First-principles data

monoclinic Ba2RuOF6 [Cc], (010) surface plane, terminated by F over F and Ba, from the bulk band edges / DFT (r2SCAN) / E_vac − E_CBM: 5.30 eV
monoclinic Pb2PaVO6 [P21/c] / DFT (r2SCAN) / formation energy: -2.46 eV/atom
monoclinic La6O5N [C2/m] / DFT (r2SCAN) / ħω_p: 5.74 eV / √⟨v_F²⟩: 7.33 ×10⁵ m/s / bulk resistivity × electron mean free path: 11.3 ×10⁻¹⁶ Ω m² / ħω_p,min: 5.52 eV / largest principal value of ωp: 5.88 eV / ρλ along the most favorable axis: 10.9 ×10⁻¹⁶ Ω m²
2H-CuFeO2 [P63/mmc] / r²SCAN+U shifted to the HSE06 gap / calculated absorption onset relative to the band gap: 0.15 eV / optical absorption edge at 10 μm⁻¹ (direct transitions only): 2.11 eV / direct-transition absorption coefficient α(589 nm): 7.8 per μm / photovoltaic efficiency limit of a 0.5 μm film from direct optical transitions: 21.0 %
InV4NiSe8 [F-43m] / PET-OMat-S (machine-learned potential) / Hill-averaged shear modulus GH: 24.77 GPa / Young's modulus E in the Hill approximation: 64.44 GPa / C11: 90.02 GPa / C12: 35.76 GPa / C44: 23.32 GPa / Poisson's ratio (Voigt–Reuss–Hill average): 0.300
N [Immm] / HSE06+D3 / electron band mass: 2.14 m_e
cubic Ba4Ta6O19 [I23], (111) surface plane / DFT (r2SCAN) / surface energy σ: 1.01 J/m^2
monoclinic Tl2OsBr4F2 [C2/m] / r²SCAN+rVV10 / mean Bader charge on thallium atoms: 0.75 e / mean Bader charge on osmium atoms: 1.60 e / mean Bader charge on bromine atoms: -0.44 e / mean Bader charge on fluorine atoms: -0.66 e
cristobalite-type BPO4 [I-4], B vacancy / r²SCAN with HSE06 band edges (remark: further charges may be stable) / number of unpaired spins in charge state -1: 2 / number of unpaired spins in charge state -2: 1 / number of unpaired spins in charge state -3: 0.00
triclinic C14H12Br4Hg2N4 [P-1] / r²SCAN+rVV10 / energy above the ground-state hull: 268 meV per atom / cohesive energy of the solid: 4.58 eV/atom / crystallographic density Dx: 3.39 g/cc / formation energy per atom including spin-orbit coupling: -0.060 eV/atom
NiCuSn2 [Pmma] / DFT (r2SCAN) / ħω_p: 5.83 eV / √⟨v_F²⟩: 7.44 ×10⁵ m/s / bulk resistivity × electron mean free path: 11.3 ×10⁻¹⁶ Ω m² / ħω_p,min: 4.91 eV / largest principal value of ωp: 6.52 eV / ρλ along the most favorable axis: 9.19 ×10⁻¹⁶ Ω m²
RbNiInCl6 [P312] / r²SCAN+U+rVV10 / energy above the ground-state hull: 25 meV per atom / crystallographic density Dx: 3.05 g/cc